DFT results

According to PET-OMat-S (machine-learned potential), ordered Mg0.5Zn0.5Se [P3m1, trigonal] has a cell volume V of 101.2 Å³ and a number of atoms in the cell of 4. At the vdW-DF3-opt2 level, Th2OsC2 [I4/mmm] shows a conventional cell volume of 180.9 Å³ and a number of atoms in the cell of 10. At the r2SCAN meta-GGA level, CsLu7Se11 [Cmce, orthorhombic] shows a unit cell volume of 4334 Å³, a number of formula units Z of 8 and a volume per atom of 28.51 Å³. According to HSE06 hybrid DFT, AgHfTa [P4/nmm, tetragonal] has a unit cell volume of 114.2 Å³ and a number of formula units Z of 2. At the HSE06 hybrid DFT level, ordered In0.25Ga0.75P [Pm, monoclinic] shows a volume of the unit cell (8 atoms) of 173.3 Å³. At the DFT (PBEsol) level, Au4Pd [I4/m, tetragonal] shows a conventional cell volume of 167.0 Å³ and a number of atoms in the cell of 10. According to MACE-MPA-0 (machine-learned potential), Mn3Rh [P-4m2, tetragonal] has a unit-cell volume of 51.06 Å³, a number of formula units Z of 1 and a volume per atom of 12.77 Å³. At the DFT-LDA level, HfPbSe3 [Amm2, orthorhombic] shows a conventional cell volume (Z = 2) of 275.0 Å³. At the r2SCAN meta-GGA level, B3Na3O16Si5 [P63, hexagonal] shows a conventional cell volume (Z = 2) of 591.3 Å³. According to r2SCAN+rVV10, ordered Zr0.25Ti0.75Se2 [R-3m, rhombohedral] has a unit cell volume (hexagonal axes, 36 atoms) of 854.6 Å³. According to r2SCAN meta-GGA, Ba2Mg3Au2 [C2/m] has a unit cell volume (Z = 2) of 403.2 Å³. At the r2SCAN+D3(BJ)+SOC level, InLaMgZn [F-43m, cubic] shows a cell volume V of 383.4 Å³, a number of atoms in the cell of 16 and a volume per atom of 23.96 Å³. At the r2SCAN+D3(BJ) level, In2MgO6Si [R-3, rhombohedral] shows a volume of the conventional unit cell (hexagonal axes) of 302.7 Å³ and a number of atoms in the cell of 30. According to PET-OMat-S (machine-learned potential), As2Nb [I4/mmm, tetragonal] has a volume of the unit cell (6 atoms) of 102.6 Å³. At the MACE-MPA-0 (machine-learned potential) level, MoNi5 [P-62m, hexagonal] shows a unit cell volume of 69.91 Å³, a number of atoms in the cell of 6 and a volume per atom of 11.65 Å³. According to PET-OMat-S+D3(BJ) (machine-learned potential), CuPt-ordered Ga0.5Al0.5As has a unit cell volume (hexagonal axes) of 274.3 Å³ and a number of atoms in the cell of 12.